First-principles data

Na2LiUCl6 (R3) | r2SCAN+U shifted to the HSE06 gap | ordinary index no at 589 nm (E ⊥ c): 1.74 | refractive index nc at 589 nm: 1.73
C7H11O15S2Sc3 (P-1) | r2SCAN+rVV10 shifted to the HSE06 gap | refractive index at 589 nm for light polarized at 30° to a: 1.64 | RI at 589 nm (close to the ab-plane normal): 1.82 | real part of the refractive index at 589 nm with the electric field 33° off the b axis: 1.82
C18H12N6 (P-1) | r2SCAN+rVV10 shifted to the HSE06 gap | refractive index at 589 nm for light polarized at 14° to a: 1.59 | refractive index nc at 589 nm: 2.09 | index of refraction at 589 nm for light polarized almost perpendicular to the ac-plane: 2.11
SrAu2Br8 (I422) | r2SCAN+rVV10 shifted to the HSE06 gap | ordinary index no at 589 nm (E ⊥ c): 2.47 | refractive index nc at 589 nm: 3.87
U3O7F (Amm2) | r2SCAN+U shifted to the HSE06 gap | refractive index for 589 nm light polarised parallel to the a-axis: 2.26 | refractive index along the b axis at 589 nm: 2.09 | refractive index nc at 589 nm: 2.15
C24H30S2Se4 (P-1) | r2SCAN+rVV10 shifted to the HSE06 gap | real part of the refractive index at 589 nm with the electric field 35° off the b axis: 1.69 | refractive index at 589 nm for light polarized at 32° to a: 2.11 | principal refractive index at 589 nm (axis inclined 27° to c): 3.73
SrCu2F8 (C2/m) | r2SCAN+rVV10 shifted to the HSE06 gap | principal refractive index at 589 nm (axis inclined 4° to c): 1.42 | refractive index (589 nm, nearly ⊥ bc plane): 1.74 | refractive index along the b axis at 589 nm: 1.76
Cs3PaCl8 (I-42m) | r2SCAN+rVV10 shifted to the HSE06 gap | ordinary index no at 589 nm (E ⊥ c): 1.82 | refractive index nc at 589 nm: 1.87
Bi2OSe2 (Ibam) | r2SCAN shifted to the HSE06 gap + SOC | refractive index for 589 nm light polarised parallel to the a-axis: 4.30 | refractive index along the b axis at 589 nm: 5.62 | refractive index nc at 589 nm: 4.60
Fe6GaGe (P-6m2) | r²SCAN (remark: doubtful: two programs disagree under PBEsol) | n(589 nm): 3.100 | absorption index k at 589 nm: 3.441 | absorption index k at 193 nm: 1.869
MnP4O11 (P21/c) | r2SCAN+U shifted to the HSE06 gap | refractive index along the b axis at 589 nm: 1.55 | principal refractive index at 589 nm (axis inclined 8° to c): 1.57 | refractive index (589 nm, nearly ⊥ bc plane): 1.59
Na2CeCl6 (R-3) | r2SCAN+rVV10 shifted to the HSE06 gap | ordinary index no at 589 nm (E ⊥ c): 1.85 | refractive index nc at 589 nm: 1.80